[PET-OMAD-S (machine-learned potential)] monoclinic Al2GaN2As (P21, No. 4): conventional cell volume (Z = 2) = 165.5 Å³, volume per atom = 13.79 Å³